DFT results

Within r²SCAN, Ti3HgN (Pm-3m) is found to have a unit-cell volume of 71.95 Å³ and a number of atoms in the cell of 5. BaAu2Ga5 (Immm) was studied in r²SCAN, where its unit-cell volume equals 333.3 Å³ and its number of formula units Z equals 2. PtCoGeSi (Pmn2_1) was studied in MACE-MPA-0 (machine-learned potential), where its unit-cell volume equals 113.4 Å³ and its number of atoms in the cell equals 8. Within MACE-MPA-0 (machine-learned potential), ZrNi4Cu (F-43m) is found to have a unit-cell volume (Z = 4) of 308.8 Å³. Within SevenNet-l3i5 (machine-learned potential), TaNbO4 (P21/c) is found to have a unit-cell volume (12 atoms) of 146.1 Å³. Within r2SCAN+rVV10, Sc2Cu (I4/mmm) is found to have a unit-cell volume of 117.2 Å³ and a number of atoms in the cell of 6. Within LDA, Nb3TaMo4 (P4/mmm) is found to have a unit-cell volume of 128.3 Å³ and a number of formula units Z of 1. Al4SbAs3 (P-43m) was studied in PET-MAD-S 1.6 (machine-learned potential), where its unit-cell volume equals 196.1 Å³ and its number of formula units Z equals 1. Y2Ni12Sb7 (P-6) was studied in r²SCAN, where its unit-cell volume (21 atoms) equals 336.6 Å³. Within PET-OMat-S (machine-learned potential), Al6AsP5 (Cm) is found to have a unit-cell volume of 511.0 Å³ and a number of atoms in the cell of 24. Within SCAN, antifluorite magnesium germanide (Fm-3m) is found to have a unit-cell volume of 256.6 Å³, a number of atoms in the cell of 12 and a volume per atom of 21.38 Å³. Ag3AuO6 (P1) was studied in vdW-DF2, where its unit-cell volume (10 atoms) equals 142.4 Å³. Within r2SCAN+rVV10, alpha-platinum dioxide (P-3m1) is found to have a unit-cell volume of 33.96 Å³, a number of atoms in the cell of 3 and a volume per atom of 11.32 Å³. Within PBEsol, MgZn3O4 (Cc) is found to have a unit-cell volume of 379.4 Å³ and a number of formula units Z of 4. 4H-gallium arsenide was studied in r²SCAN, where its unit-cell volume equals 182.1 Å³ and its number of atoms in the cell equals 8. Within LDA, In4BP4Bi (Imm2) is found to have a unit-cell volume of 471.9 Å³, a number of formula units Z of 2 and a volume per atom of 23.60 Å³. CoNi2Au6Ga6 (R3) was studied in PBEsol, where its unit-cell volume (hexagonal axes, 45 atoms) equals 733.0 Å³ and its volume per atom equals 16.29 Å³. KAg5Cd7 (Imm2) was studied in r²SCAN, where its unit-cell volume equals 551.5 Å³ and its number of atoms in the cell equals 26. Within r²SCAN, Cd6GaCr16GeAsS31 (Cm) is found to have a unit-cell volume (Z = 2) of 2168 Å³. Within r2SCAN+U+rVV10, Ga2TiO4Se (C2/m) is found to have a unit-cell volume of 498.6 Å³ and a number of atoms in the cell of 32. Within GAM, ScCu3AuSn (R3m) (remark: doubtful: it relaxed to a cell whose proportions differ from the given one's by over 8%) is found to have a unit-cell volume (hexagonal axes, Z = 3) of 303.7 Å³. KOsBeH7 (P1) was studied in r²SCAN, where its unit-cell volume (Z = 1) equals 111.1 Å³ and its volume per atom equals 11.11 Å³. Within PBEsol, Fe2CoNi3 (Cmmm) is found to have a unit-cell volume (12 atoms) of 128.1 Å³ and a volume per atom of 10.68 Å³. Within HSE06+D3, Li2MgGeTe4 (I-4) is found to have a unit-cell volume of 465.3 Å³, a number of formula units Z of 2 and a volume per atom of 29.08 Å³. Within r2SCAN+rVV10, Pd3Pb3Bi4 (I4/m) is found to have a unit-cell volume (Z = 8) of 2060 Å³ and a volume per atom of 25.75 Å³. Within rev-vdW-DF2, Ta2PdS6 (C2/m) is found to have a unit-cell volume of 345.2 Å³ and a number of atoms in the cell of 18. Within r²SCAN, Zn3TeS2 (Cc) is found to have a unit-cell volume of 534.7 Å³ and a number of atoms in the cell of 24. Gd3Rh3Zn8 (Immm) was studied in PBE+U, where its unit-cell volume equals 511.0 Å³, its number of atoms in the cell equals 28 and its volume per atom equals 18.25 Å³. Within r²SCAN, Y2Ir2Zn (C2/c) is found to have a unit-cell volume of 404.0 Å³ and a number of atoms in the cell of 20. Within PBEsol, LiTaIrGa (F-43m) is found to have a unit-cell volume of 225.8 Å³ and a number of atoms in the cell of 16. Yb2PdPt5 (I4/mmm) was studied in LDA, where its unit-cell volume equals 248.3 Å³ and its number of atoms in the cell equals 16. Te6AsP7 (Pm) was studied in rev-vdW-DF2, where its unit-cell volume equals 326.8 Å³, its number of atoms in the cell equals 14 and its volume per atom equals 23.34 Å³.